compound; space group; functional; Hubbard-I promotion energy of an f electron into empty conduction states [eV]
tetragonal Dy5BS4; I4/m, tetragonal; DFT (PBEsol); 4.6